Computed values

MnSmGe (P4/nmm, tetragonal) | HSE06 | magnetization M 3.49 μB per atom